| compound | space group | functional | volume of the conventional unit cell (32 atoms) [Å³] |
|---|---|---|---|
| LiVP3O10H | C2 | MACE-MPA-0 (machine-learned potential) | 489.5 |